Calculated properties

## Pd₂₀Te₇ (R-3)
PBEsol results
ΔSC: 0.096 meV
London length λL: 100 nm
superconducting coherence length: 400 nm
γ (with electron-phonon mass enhancement): 46 mJ/(K² mol of formula units)
density of states at the Fermi level for both spins: 0.48 per eV per atom
ħω_p: 2.4 eV

## NiScC₂ (P4/nmm)
r²SCAN results
ΔSC: 0.29 meV
relative width of the superconducting gap distribution: 87 %
London length λL: 62 nm
superconducting coherence length: 170 nm
γ (with electron-phonon mass enhancement): 6.6 mJ/(K² mol of formula units)
density of states at the Fermi level for both spins: 0.47 per eV per atom

## Ru₂LaB₂ (Fddd)
r²SCAN results
ΔSC: 0.047 meV
London length λL: 85 nm
superconducting coherence length: 1100 nm
γ (with electron-phonon mass enhancement): 6.2 mJ/(K² mol of formula units)
density of states at the Fermi level for both spins: 0.38 per eV per atom
ħω_p: 2.8 eV